Calculated properties

crystal; symmetry; method; result
rhombohedral Y3Mg2CrS8; #166; r²SCAN; "mean Bader charge on yttrium atoms 2.04 e; mean Bader charge on magnesium atoms 1.69 e; mean Bader charge on chromium atoms 1.46 e; mean Bader charge on sulfur atoms -1.37 e"
tetragonal RbBa2Cr2Cl11; #139; r2SCAN+U+rVV10; "mean Bader charge on rubidium atoms 0.91 e; mean Bader charge on barium atoms 1.64 e; mean Bader charge on chromium atoms 1.66 e; mean Bader charge on chlorine atoms -0.68 e"
monoclinic Na4YbSi2Te6; #5; r2SCAN+rVV10; "mean Bader charge on sodium atoms 0.85 e; mean Bader charge on ytterbium atoms 1.47 e; mean Bader charge on silicon atoms 0.75 e; mean Bader charge on tellurium atoms -1.06 e"
RbBe2UCl8; R-3; r2SCAN+U; "mean Bader charge on rubidium atoms 0.90 e; mean Bader charge on beryllium atoms 1.73 e; mean Bader charge on uranium atoms 2.18 e; mean Bader charge on chlorine atoms -0.82 e"
orthorhombic AgZnSb; #39; r²SCAN; "mean Bader charge on silver atoms -0.02 e; mean Bader charge on zinc atoms 0.32 e; mean Bader charge on antimony atoms -0.30 e"
orthorhombic Lu3B5O12; #53; r²SCAN; "mean Bader charge on lutetium atoms 2.25 e; mean Bader charge on boron atoms 2.43 e; mean Bader charge on oxygen atoms -1.58 e"
Li2Ga2GeS6; Fdd2; r²SCAN; "mean Bader charge on lithium atoms 0.91 e; mean Bader charge on gallium atoms 1.31 e; mean Bader charge on germanium atoms 1.45 e; mean Bader charge on sulfur atoms -0.98 e"
tetragonal Ca2Ni4GaAs3; #115; r²SCAN; "mean Bader charge on calcium atoms 1.40 e; mean Bader charge on nickel atoms -0.22 e; mean Bader charge on gallium atoms 0.17 e; mean Bader charge on arsenic atoms -0.70 e"